DFT results

hexagonal PtNiSi [P-62m, no. 189], (11-21)-oriented surface | RPBE | adsorption energy of C by RPBE 2.60 eV
ThCu2Sn2 [P4/nmm], (112) surface | RPBE | adsorption energy of C by RPBE 2.48 eV